First-principles data

Compound & Symmetry & Case & Theory & Result \\
\hline
Mn3Zn & P4/mmm & - & DFT-r2SCAN & real permittivity ε′ at 633 nm 0.04; imaginary dielectric function ε2(633 nm) 13 \\
O8ScV2Y & I-4m2 & - & DFT-r2SCAN & refractive index for light polarized perpendicular to the c axis 2.007; refractive index nc (E ∥ c) 2.209 \\
ordered Ag3Ga0.5Al0.5 & P4/mmm & - & DFT-r2SCAN & C_abs/V of a small sphere in water (400–700 nm) 27 μm²/μm³; C_abs/V of a small sphere in water (700–1350 nm) 1.7 μm²/μm³ \\
Ir7Si & Fm-3m & - & DFT-r2SCAN & elastic shear modulus 208 GPa; elastic modulus (E) 521 GPa; Poisson's coefficient ν 0.25; crystal density 20.4 g/cm^3; bulk modulus (K) 353 GPa; universal anisotropy index A^U 0.21 \\
F6NiPt & Fm-3m & - & r2SCAN+U & density-of-states mass of conduction electrons 3.3 m₀; conduction-band effective DOS at room temperature 1.5e+20 per cm³; energy separation to the next conduction band of the same spin 0.34 eV; effective mass (holes) 4.8 m₀; density-of-states mass md* for holes 19 m₀; NV (300 K) 2.1e+21 per cm³ \\
Ag2SeSnTe2 & Cmc2_1 & - & r2SCAN+rVV10 & crystal density 5.96 g/cm^3; decomposition energy ΔEd (compound minus competing phases) 56 meV per atom; cohesive energy per atom 3.05 eV/atom \\
SrCuSF & P4/nmm & F on S's site, in the growth that favours it most & r2SCAN with HSE06 band edges & defect formation energy E^f for a mid-gap Fermi level 2.40 eV \\
AlBS4Zn & I-4 & - & DFT-r2SCAN & rms displacement of Zn along c at 298 K 0.102 Å; square root of the mean-square displacement (MSD) of Zn along an axis normal to c at 298 K 0.094 Å; rms displacement of Al along c at 298 K 0.089 Å; square root of the mean-square displacement (MSD) of Al along an axis normal to c at 298 K 0.082 Å; rms displacement of B along c at 298 K 0.083 Å; square root of the mean-square displacement (MSD) of B along an axis normal to c at 298 K 0.088 Å \\